Computed values

With rVV10, we obtain for WVN [P2/m] (remark: doubtful: it includes the strain energy of another functional's geometry) a formation energy per atom of -0.46 eV per atom.
Calculations on the neutral Te vacancy (site 1 of 5) in Hg6SeTe5 [Pm] (calculated in a cell of 24 atoms) with r²SCANh yield a calculated largest spacing between adjacent energy levels near the Fermi level of 0.402 eV and a calculated E_gap (HOMO-LUMO) of 0.402 eV.
Calculations on a Ce dopant on a Li site in Li8N2Se [I4_1md] (Wyckoff position 4a at (0, 0, 0.42), chemical potentials most favourable to the defect) with r²SCAN with HSE06 band edges yield a formation energy (charge +3, Fermi level at VBM) of -1.89 eV, a formation energy (charge +2, Fermi level at VBM) of -0.46 eV, a formation energy (charge +1, Fermi level at VBM) of 2.23 eV, a formation energy (charge 0, Fermi level at VBM) of 5.09 eV, a formation energy (charge -1, Fermi level at VBM) of 8.50 eV and a formation energy (charge -2, Fermi level at VBM) of 11.19 eV.
Calculations on K2ZnPu3O12 [P-1] with HSE06 yield a calculated bandgap of 2.46 eV.
Calculations on Sc6C3P [P2_1/m] with r2SCAN yield a magnetization M of 0.00 μB per atom.
Calculations on a (001) slab of YNiBC [P4/nmm] (slab: large) with RPBE yield an adsorption energy of atomic sulfur at the GGA-RPBE level of -1.25 eV.
With rVV10, we obtain for C4H12Br4FeP [F-43m] (under biaxial strain of +1% in the (001) plane) a minimum optical phonon frequency ω_min at the Γ point (imaginary modes negative) of 39.28 cm-1.
With LDA, we obtain for YIn3Sc4Te4 [I4mm] (remark: doubtful: it includes the strain energy of another functional's geometry) a formation energy per atom of -0.51 eV per atom.
Calculations on Cu3PSe3S [Cm] with HSE06 yield a magnetization M of 0.00 μB per atom.
Calculations on Ti2FeNiSb2 [R3m] with r2SCAN yield a valence-band separation E_v1 − E_v2 of 0.33 eV.
With r2SCAN, we obtain for Ca2Pd4Zn5 [Fmmm] an elastic constant C44 of 34.4 GPa, an elastic constant C55 of 47.0 GPa and an elastic constant C66 of 34.7 GPa.
With r2SCAN, we obtain for Cu2ZnSnSe4 [I-42m] a minimum optical phonon frequency ω_min at the Γ point (imaginary modes negative) of 59.18 cm-1.
Calculations on La2CoSb3 [P6_3/mmc] with r²SCAN+rVV10 (remark: the magnetic order is undecided) yield a magnetization M of 0.04 μB per atom.
Calculations on Sc6ZrTe9 [P-31m] with r2SCAN (remark: the magnetic order is undecided) yield a magnetization M of 0.04 μB per atom.
Calculations on Y2AlSn2 [Immm] with r2SCAN yield a bulk modulus B of 70 GPa.
With r²SCAN+SOC, we obtain for electrons in SnP4 [P21/c] (remark: The undoped crystal's own electrons and holes change the coefficient by 10 μV/K or more up to 10²¹ per cm³ at 300 K, up to 10²¹ at 600 K and up to 10²¹ at 900 K, and the second set's often at heavier doping and lower temperature too. Those values hang on the overlap, and on giving electrons and holes the same relaxation time. r2SCAN can close a real gap. HSE06 gives these bands no gap) a Seebeck coefficient at 600 K and a carrier concentration of 1e+18 cm⁻³ of -20 uV/K, a Seebeck coefficient at 600 K and a carrier concentration of 1e+19 cm⁻³ of -21 uV/K, a Seebeck coefficient at 600 K and a carrier concentration of 1e+20 cm⁻³ of -29 uV/K and a Seebeck coefficient at 600 K and a carrier concentration of 1e+21 cm⁻³ of -63 uV/K.
Calculations on SrCaZn2Cl8 [I-4] with PBEsol yield a calculated bandgap of 4.37 eV.
With Ziman's formula (on r²SCAN's electron-phonon coupling, with PBEsol's spin-orbit correction), we obtain for HfVP [Pnma] (spin-orbit: if heavy) a relative increase in electron-phonon resistivity with temperature at 300 K in r²SCAN (spin-orbit correction included, if any) of 0.399 % per K.
Calculations on a Se-on-Ge antisite defect in Ge3SeS2 [P2_1/m] (2e Wyckoff site, (x, y, z) = (0.34, 0.25, 0.83)) with DD-RSH-CAM (remark: further charges may be stable) yield a (2−/0) thermodynamic transition level above the valence band edge of 0.29 eV and a (2−/0) thermodynamic transition level below the conduction band edge of 0.56 eV.
With r²SCAN and r²SCAN+rVV10, we obtain for Al2TeSe4 [I4/m] a static k value of 16.3.
Calculations on cubic antiperovskite Sr3SnO with r²SCAN+rVV10 yield a dν/dP of the highest-wavenumber mode of 10.2 cm-1/GPa, a γ_i of the highest-frequency mode of 1.98, a min. Grüneisen γ (modes ≥ 50 cm-1) of 0.5 and a modulus of volume elasticity of 50 GPa.
With r2SCAN, we obtain for a (001) slab of ordered Hf0.2Zr0.8Zn [P4/mmm] (outermost layer Zn, subsurface Zr, Zn, Zr, Zn and Hf and, on the other side, outermost layer Zr, subsurface Zn, Zr, Zn and Hf) an averaged surface energy E_surf of 2.03 J m-2 and an average isotropic surface stress (positive = tensile) of 3.0 N/m.
With DD-RSH-CAM with spin-orbit coupling, we obtain for AgCd2InS4 [Cm] a calculated smallest vertical gap relative to the band gap E_g, both from DD-RSH-CAM of 0.00 eV.
With r2SCAN, we obtain for TaPd5 [C2/m] an elastic constant C44 of 69.6 GPa, an elastic constant C55 of 64.6 GPa, an elastic constant C66 of 74.0 GPa, an elastic constant C15 of 29.9 GPa, an elastic constant C25 of -38.9 GPa and an elastic constant C35 of 0.7 GPa.